{"compound": "SrCu2SiAs", "space_group": "I4mm", "method": "PBEsol", "conventional cell volume [Å³]": 173.6, "number of atoms in the cell": 10}
{"compound": "NpGaBa₂O₆", "space_group": "Fm3̄m, #225", "method": "r2SCAN", "conventional cell volume [Å³]": 573.2, "number of atoms in the cell": 40}
{"compound": "caesium selenide (Cs₂Se)", "space_group": "Fdd2, #43", "method": "r2SCAN+rVV10", "conventional cell volume [Å³]": 1105, "number of atoms in the cell": 24}
{"compound": "Sn₂Ge₉C", "space_group": "P3m1, #156", "method": "r2SCAN+SOC", "conventional cell volume [Å³]": 276.1, "number of atoms in the cell": 12}
{"compound": "V₂BeO₆", "space_group": "C2/c, #15", "method": "r2SCAN+U", "conventional cell volume (Z = 4) [Å³]": 542.5}
{"compound": "Fe₂MnMgN", "space_group": "P4/mmm, #123", "method": "MACE-MPA-0 (machine-learned potential)", "conventional cell volume (5 atoms) [Å³]": 57.55}
{"compound": "β-dibarium titanate", "method": "BLYP", "conventional cell volume [Å³]": 531.2, "number of formula units Z": 4}
{"compound": "Ni₇Tb₃B₂", "space_group": "P6₃/mmc, #194", "method": "r2SCAN", "conventional cell volume [Å³]": 313.7, "number of atoms in the cell": 24}
{"compound": "Ga₃Mg₃LiTe₈", "space_group": "Pc, #7", "method": "r2SCAN", "conventional cell volume (Z = 2) [Å³]": 971.1}
{"compound": "Bi₂Fe₂Sr", "space_group": "Pm, #6", "method": "PBE", "conventional cell volume (10 atoms) [Å³]": 249.5}
{"compound": "In₂Ge₃Br₈", "space_group": "C2/m, #12", "method": "r2SCAN+rVV10", "conventional cell volume (Z = 2) [Å³]": 853.8, "volume per atom [Å³]": 32.84}
{"compound": "HgMg₃S₄", "space_group": "Cmmm, #65", "method": "PBEsol", "conventional cell volume [Å³]": 293.3, "number of formula units Z": 2, "volume per atom [Å³]": 18.33}